Calculated properties

Formula; Symmetry; Case; Functional; Volume per atom [Å^3/atom]
SnGe; Pmma; at 4 GPa; WC; 27.4
AuSe2; No. 11; -; r²SCAN+rVV10; 22.9